Formula	Symmetry	Theory	Remark	Result
Hf3C2S	P63/mmc	DFT-r2SCAN	-	volume of the conventional unit cell 169.2 Å³; number of atoms in the cell 12
NiAs-type MoN	-	LAK	-	volume of the conventional unit cell 41.23 Å³; number of formula units Z 2; volume per atom 10.31 Å³
CoPt2Ni9	P-3m1	r2SCAN+rVV10	-	volume of the conventional unit cell 137.1 Å³; number of formula units Z 1
ScTa3Ag4	I4mm	DFT-PBEsol	-	volume of the conventional unit cell 279.8 Å³; number of atoms in the cell 16
Ba2NiRhO6	Fm-3m	DFT-HSE06	-	volume of the conventional unit cell 511.6 Å³; number of formula units Z 4
LaPd2GaGe	P4/nmm	r2SCAN+rVV10	-	volume of the conventional unit cell 192.4 Å³; number of atoms in the cell 10
LiF	Fm-3m	PET-OMAD-S (machine-learned potential)	-	volume of the conventional unit cell 64.11 Å³; number of formula units Z 4
ScTaMo4	C2/m	DFT-PBEsol	-	volume of the conventional unit cell (12 atoms) 195.9 Å³; volume per atom 16.33 Å³
wurtzite-stannite Cu2ZnSiS4	-	r2SCAN+rVV10	-	volume of the conventional unit cell (16 atoms) 283.4 Å³
LiBaScSb2	I-4m2	DFT-r2SCAN	-	volume of the conventional unit cell (10 atoms) 304.2 Å³
MnAg	Pm-3m	DFT-PBE	not the ground state	volume of the conventional unit cell 34.02 Å³; number of formula units Z 1
CaCuCN	P4/nmm	MACE-MPA-0 (machine-learned potential)	-	volume of the conventional unit cell 95.30 Å³; number of formula units Z 2; volume per atom 11.91 Å³
W2Ta2Se7Te	Pm	optB88-vdW	-	volume of the conventional unit cell 275.2 Å³; number of atoms in the cell 12
kesterite Cu2CdGeS4	-	MS0	-	volume of the conventional unit cell 318.6 Å³; number of atoms in the cell 16; volume per atom 19.92 Å³
NbSi2	Cmcm	DFT-r2SCAN	-	volume of the conventional unit cell 180.2 Å³; number of formula units Z 4
RhSbTe	Pmn21	DFT-r2SCAN	-	volume of the conventional unit cell (6 atoms) 138.8 Å³
Nb2Au3	I4/mmm	SevenNet-0 (machine-learned potential)	-	volume of the conventional unit cell (10 atoms) 179.1 Å³
Zr2Ir6B	Fm-3m	MACE-MPA-0 (machine-learned potential)	-	volume of the conventional unit cell (36 atoms) 535.3 Å³
Fe3Si	Fm-3m	DFT (LDA)	-	volume of the conventional unit cell (16 atoms) 163.7 Å³; volume per atom 10.23 Å³
TiMoGe2Si2	Amm2	CHGNet 0.3.0 (machine-learned potential)	-	volume of the conventional unit cell (12 atoms) 179.3 Å³
BaDyO6I	P312	SevenNet-0 (machine-learned potential)	-	volume of the conventional unit cell 156.0 Å³; number of formula units Z 1
KTa(BO3)2	Pa-3	DFT-r2SCAN	-	volume of the conventional unit cell 469.2 Å³; number of formula units Z 4
SrZn2Au2Al2	R-3m	PET-OMat-S (machine-learned potential)	-	volume of the conventional unit cell (hexagonal axes) 441.7 Å³; number of formula units Z 3
In3AsSb2	P3m1	BLYP+D3	-	volume of the conventional unit cell (12 atoms) 416.5 Å³
NaH	Fm-3m	DFT-PBEsol	-	volume of the conventional unit cell (8 atoms) 110.0 Å³; volume per atom 13.75 Å³
Rb2KCrO4	P21	r2SCAN+U	-	volume of the conventional unit cell 305.4 Å³; number of atoms in the cell 16
V4ZnC3	P63/mmc	DFT-PBE	-	volume of the conventional unit cell (16 atoms) 169.2 Å³; volume per atom 10.58 Å³
Ca2SbI	P3m1	DFT-PBEsol	-	volume of the conventional unit cell (Z = 1) 151.0 Å³; volume per atom 37.74 Å³
Ti3Si3TeSe2	Cmm2	r2SCAN+rVV10	-	volume of the conventional unit cell (36 atoms) 648.7 Å³
cubic Laves phase Pt2Y	-	DFT (LDA)	-	volume of the conventional unit cell 430.5 Å³; number of atoms in the cell 24
Fr2NiH4	I4/mmm	DFT-PBEsol	-	volume of the conventional unit cell (Z = 2) 322.0 Å³
Ca8Ir2Pd	Cm	DFT-r2SCAN	-	volume of the conventional unit cell (22 atoms) 639.8 Å³